Crystal; Symmetry; Theory; Remark; Result
F₆LiRb₂Rh; Fm-3m; DFT-PBEsol; -; "unit cell volume 550.0 Å³; number of formula units Z 4; volume per atom 13.75 Å³"
AlGa₂Sb₃; C222₁; vdW-DF-cx; -; "unit cell volume 712.2 Å³; number of formula units Z 4"
MnBe3; I4/mmm; DFT (r2SCAN); -; "unit cell volume 201.6 Å³; number of formula units Z 6"
SeTeZn₂; P-4m2; PET-OMat-S (machine-learned potential); -; "unit cell volume 106.2 Å³; number of formula units Z 1"
zinc-blende Si₀.₅Ge₀.₅; -; DFT-PBEsol; -; unit cell volume (8 atoms) 169.9 Å³
Zr6PtPd; Pm-3; DFT-PBEsol; -; unit cell volume (8 atoms) 157.2 Å³
AsBr₆Li₂Tl; R-3; PET-OMat-S (machine-learned potential); -; "unit cell volume (hexagonal axes, Z = 3) 962.9 Å³; volume per atom 32.10 Å³"
Ag₄La₃Te₈Y; P1; hybrid DFT (HSE06); -; unit cell volume (16 atoms) 518.2 Å³
Be2ZnCdTe4; Pc; DFT (r2SCAN); -; "unit cell volume 428.9 Å³; number of formula units Z 2"
manganese dioxide; Cmcm; r²SCAN+U; -; "unit cell volume (24 atoms) 243.6 Å³; volume per atom 10.15 Å³"
Cu₃Ni₃Sb₂; Pmm2; DFT (LDA); -; "unit cell volume 103.5 Å³; number of atoms in the cell 8; volume per atom 12.94 Å³"
Ag6AuBi; P-6m2; DFT (r2SCAN); -; "unit cell volume 150.7 Å³; number of atoms in the cell 8"
Te2SeO7; Pmn21; r²SCAN+rVV10; -; "unit cell volume (Z = 2) 301.4 Å³; volume per atom 15.07 Å³"
NbRuTiW; Pmmm; MACE-MPA-0 (machine-learned potential); -; "unit cell volume 63.64 Å³; number of atoms in the cell 4"
fluorite-type platinum dialuminide; Fm-3m; PET-OMAD-S (machine-learned potential); -; unit cell volume (12 atoms) 204.9 Å³
HgMg₂SSe₂; Imm2; DFT-PBE; -; "unit cell volume 321.7 Å³; number of atoms in the cell 12"
Rh₂TaV; P4/mmm; DFT (r2SCAN); -; "unit cell volume (4 atoms) 58.92 Å³; volume per atom 14.73 Å³"
GaGeSbSe; P3m1; BLYP+D3; doubtful: it relaxed to a cell whose proportions differ from the given one's by over 8%; unit cell volume (Z = 1) 115.5 Å³
NaAuIn2; Cmcm; DFT (r2SCAN); -; "unit cell volume 369.9 Å³; number of atoms in the cell 16; volume per atom 23.12 Å³"
ordered Zr₀.₅Ti₀.₅O₂; I-4m2; MS0; -; "unit cell volume (12 atoms) 155.4 Å³; volume per atom 12.95 Å³"
Ag₂HgSSnTe₃; Cm; DFT-PBEsol; -; unit cell volume (Z = 2) 485.4 Å³
Sb₄SeTe₅; Imm2; DFT (r2SCAN); -; "unit cell volume 619.9 Å³; number of formula units Z 2"
Ga₉Pt₂Y₃; Immm; DFT (r2SCAN); -; unit cell volume (Z = 2) 511.8 Å³
AlAs₃CdGeInSb; P1; DFT (LDA); -; "unit cell volume 207.3 Å³; number of atoms in the cell 8"